Q: What does r2SCAN meta-GGA give for InYOS2 (space group P4/nmm, no. 129)?
A: The cell volume is 192.9 Å³ and the number of atoms in the cell is 10.

Task: estimate the r2SCAN meta-GGA result for InHg2CuTe4 (space group Cm, no. 8).
Answer: unit-cell volume (16 atoms) 524.9 Å³

Q: What does r2SCAN meta-GGA give for IrPt2PdSi4 (space group Pm)?
A: The volume of the unit cell (8 atoms) is 118.3 Å³ and the volume per atom is 14.78 Å³.

Q: What does PET-MAD-S 1.6 (machine-learned potential) give for VTi4CN4 (space group Immm, no. 71)?
A: The unit-cell volume is 189.7 Å³ and the number of formula units Z is 2.

Task: estimate the PET-OMat-S+D3(BJ) (machine-learned potential) result for ScAuBr4 (space group C2/m, no. 12).
Answer: cell volume 350.1 Å³, number of atoms in the cell 12 and volume per atom 29.18 Å³

Q: What does DFT-LDA give for SnIn2 (space group C2/m, no. 12)?
A: The volume of the conventional unit cell (12 atoms) is 303.3 Å³.

Task: estimate the rev-vdW-DF2 result for Co3LuB2 (space group P6/mmm, no. 191).
Answer: unit-cell volume (6 atoms) 62.94 Å³

Task: estimate the PET-MAD-S 1.6 (machine-learned potential) result for NaAsF6 (sodium hexafluoroarsenate) (space group R-3, no. 148).
Answer: unit cell volume (hexagonal axes) 290.5 Å³, number of atoms in the cell 24 and volume per atom 12.10 Å³

Q: What does DFT (PBEsol) give for Fe6SiGe (space group P4/mmm)?
A: The unit cell volume (8 atoms) is 87.02 Å³.

Task: estimate the PET-OMat-S (machine-learned potential) result for Zn4MgSeTe4 (space group Imm2, no. 44).
Answer: unit-cell volume 584.9 Å³ and number of formula units Z 2

Task: estimate the DFT (PBEsol) result for GaAlNb2 (space group C2/c, no. 15).
Answer: conventional cell volume (16 atoms) 262.8 Å³

Task: estimate the r2SCAN+SOC result for V4Hf3N7 (space group C2/m, no. 12).
Answer: cell volume 285.5 Å³ and number of formula units Z 2

Q: What does r2SCAN+rVV10 give for Al3CdPtIrLi2 (space group Pmm2, no. 25)?
A: The conventional cell volume (Z = 1) is 115.5 Å³.

Task: estimate the r2SCAN meta-GGA result for NbMoCN (space group P3m1).
Answer: unit cell volume (Z = 1) 42.61 Å³

Task: estimate the CHGNet 0.3.0 (machine-learned potential) result for SnSi3 (space group P3m1, no. 156).
Answer: volume of the conventional unit cell 95.24 Å³ and number of formula units Z 1

Q: What does HSE06 hybrid DFT give for AgK2Cs3Sb2 (space group R-3m, no. 166)?
A: The conventional cell volume (hexagonal axes) is 1020 Å³ and the number of formula units Z is 3.